GGA-PBEsol run on Mn4FeRh7Si4 (space group P-43m) (remark: another spin order may be lower) finished: net magnetic moment = 18.50 μB/formula unit
r²SCAN+rVV10 run on CsCd4Sb3 (space group Cmcm) finished: net magnetic moment = 0.00 μB/formula unit
r²SCAN run on Tl2NbVO6 (space group Imm2) finished: net magnetic moment = 0.00 μB/formula unit
r²SCAN run on Ca6Mg19Al4 (space group F-43m) finished: net magnetic moment = 0.00 μB/formula unit
r²SCAN run on Ga5Ge2 (space group P4/mmm) finished: net magnetic moment = 0.00 μB/formula unit
r²SCANh run on LiAg7Ga8O16 (space group P1) finished: net magnetic moment = 0.00 μB/formula unit
r²SCAN+U run on Co8UO4(SO4)7 (space group Cmm2) finished: net magnetic moment = 0.00 μB/formula unit
r²SCAN run on Ti2N2F (space group I4/mmm) finished: net magnetic moment = 0.00 μB/formula unit
r²SCAN+rVV10 run on K4HfS4 (space group P42/nmc) finished: net magnetic moment = 0.00 μB/formula unit
SCAN run on VMoW2O10 (space group Cm) (remark: another spin order may be lower) finished: net magnetic moment = 2.46 μB/formula unit
r²SCAN run on Sm3Rh8Sn4 (space group Fm-3m) (remark: 4f moments left out) finished: net magnetic moment = 0.00 μB/formula unit
LAK run on KLaRu2O6 (space group P4/mmm) (remark: doubtful: the run may have ended in a false, metastable or unconverged electronic or spin state) finished: net magnetic moment = 0.01 μB/formula unit
GGA-PBEsol run on VFe2Sn (space group Fm-3m) (remark: not the ground state) finished: net magnetic moment = 0.89 μB/formula unit
r²SCAN+U run on Fe3O5 (space group P-1) finished: net magnetic moment = 4.0 μB/formula unit
r²SCAN run on Nd2Pd2Ag (space group P4/mbm) (remark: 4f moments left out) finished: net magnetic moment = 0.00 μB/formula unit
r²SCAN run on Zr4NbN4 (space group I4/m) finished: net magnetic moment = 0.00 μB/formula unit